{"compound": "Zr0.75Sc0.25Al3", "space_group": "Pm-3m", "system": "random solid solution", "method": "DFT-r2SCAN", "energy of mixing [meV atom⁻¹]": -4.5, "interaction parameter Ω [eV per shared site]": -0.096, "density [g/cm³]": 3.91, "excess volume relative to Vegard's law [%]": 0.0}
{"compound": "Ca3GeO0.75N0.25", "space_group": "Pm-3m", "system": "random solid solution", "method": "DFT-r2SCAN", "energy of mixing [meV atom⁻¹]": -15.4, "interaction parameter Ω [eV per shared site]": -0.411, "spin magnetisation per atom [μB per atom]": 0.00, "density [g/cm³]": 3.28, "excess volume relative to Vegard's law [%]": -0.1}